compound & symmetry & case & theory & calculated band gap Eg [eV] \\
\hline
trigonal AsB6NP4 & P3m1, no. 156 & at 2.5 GPa & DFT-HSE06 & 1.11 \\